Ba2MgIn2As4 in C2/m | r2SCAN+rVV10 | C$_{11}$: 67.9 GPa | C$_{12}$: 22.7 GPa | C$_{13}$: 26.8 GPa | C$_{22}$: 110 GPa | C$_{23}$: 26.0 GPa | C$_{33}$: 91.2 GPa
TiZn7 in R-3m | r2SCAN | mean Bader effective charge Q$_{B}$ of Ti: 1.22 e | mean Bader effective charge Q$_{B}$ of Zn: -0.17 e
Ca2Mg2As2O in C2/m | r2SCAN, averaged at 300 K, over all directions | avg. m$_{h}$*: 0.49 m₀
NiCu5 in Cm | r2SCAN | electric field gradient V$_{zz}$ at Ni: 0.58 ×10²¹ V/m² | electric field gradient asymmetry η at the nickel nucleus: 0.19 | magnitude of the Ni quadrupole coupling constant: 2.29 MHz | frequency of the uppermost Ni NQR line: 1.15 MHz
BaV$_{2}$P$_{2}$ in I4/mmm, no. 139 | r2SCAN | C$_{11}$: 118 GPa | C$_{12}$: 65.4 GPa | C$_{13}$: 40.2 GPa | C$_{33}$: 131 GPa | C$_{44}$: 46.2 GPa | C$_{66}$: 62.0 GPa
Ba$_{2}$CrZrO$_{6}$ in I4/mmm, no. 139 | r2SCAN+SOC | orbital moment μ$_{L}$ of Cr for spins parallel to the a axis: -0.040 μ_B
Na$_{2}$LiRhCl$_{6}$ in R3, no. 146 | PBEsol | min. optical phonon freq. at Γ (imag. as negative): 58.66 1/cm | direction-averaged optical dielectric constant: 3.119 | direction-averaged n(0): 1.766 | optical birefringence (extraordinary minus ordinary): -0.149
hexagonal Sm(0001) on a monoclinic ZrSe$_{3}$(001) substrate | r2SCAN+rVV10 (remark: this method failed a lab check: work of separation) | interfacial work of separation: 2.94 J m-2